Crystal  Space group  Method  Result
CoInRu4  Pm, monoclinic  DFT-PBEsol  volume of the unit cell 83.26 Å³; number of formula units Z 1
H4MnS2Cl2  C2/m, monoclinic  r2SCAN+D3(BJ)  unit-cell volume 294.9 Å³; number of atoms in the cell 18
RhRu2Al3  P4/mmm, tetragonal  vdW-DF-C09  unit cell volume 80.27 Å³; number of atoms in the cell 6
ZnSiAs2  R3m  HSE12  cell volume V (hexagonal axes, 12 atoms) 262.6 Å³